[PBE+U] VPtMgO4 (Imma): cell volume = 331.8 Å³, number of atoms in the cell = 28
[r2SCAN meta-GGA] Al2ScY3N6 (Pmmm): volume of the unit cell = 149.0 Å³, number of atoms in the cell = 12
[r2SCAN+D3(BJ)] Ba2AlSiP (P21/m): unit cell volume (Z = 2) = 320.5 Å³
[r2SCAN meta-GGA] SrCo3O6 (Cmcm): cell volume V (40 atoms) = 471.6 Å³
[r2SCAN+U] TcMnO3 (R3): cell volume V (hexagonal axes) = 670.2 Å³, number of atoms in the cell = 60
[r2SCAN meta-GGA] PdNaKH4 (I-4m2): cell volume = 221.4 Å³, number of formula units Z = 2
[DFT (PBE)] Al3Co (P4/mmm): cell volume V = 56.77 Å³, number of formula units Z = 1, volume per atom = 14.19 Å³
[r2SCAN meta-GGA] InAl3Sc4O12 (P-1): cell volume V = 199.4 Å³, number of formula units Z = 1
[revPBE] LiF: unit cell volume = 71.12 Å³, number of atoms in the cell = 8
[PET-MAD-S 1.6 (machine-learned potential)] Ir3Ru3V2 (P-6m2): volume of the conventional unit cell (Z = 1) = 109.2 Å³, volume per atom = 13.64 Å³
[vdW-DF3-opt2] PdCaBa (P21/m): cell volume (6 atoms) = 215.0 Å³
[r2SCAN+U] WIn2KF8 (C2/m): cell volume (Z = 2) = 416.4 Å³
[SOGGA] Ti5Sc3N8 (R-3m): volume of the unit cell (hexagonal axes, 48 atoms) = 472.5 Å³
[HSE06+D3] rhombohedral Al4C3: conventional cell volume (hexagonal axes) = 233.3 Å³, number of formula units Z = 3, volume per atom = 11.11 Å³
[r2SCAN+D3(BJ)] PtNbS4 (P-3m1): unit cell volume (6 atoms) = 115.5 Å³, volume per atom = 19.25 Å³
[PBE+D3(BJ)] 1T-PtSe2 (P-3m1): unit cell volume (Z = 1) = 59.34 Å³